Compound, Space group, System, Theory, Result
ZnCdSSe, Cm, +0.5% biaxial strain in the (001) plane, DFT-r2SCAN, lowest optical phonon at the zone centre (negative if imaginary) 41.92 cm⁻¹; mean electronic relative permittivity 5.888; long-wavelength refractive index (mean over directions) 2.426
triclinic Tl4TiO4 (thallium titanium oxide), P-1, -, r2SCAN+rVV10, theoretical band gap 1.72 eV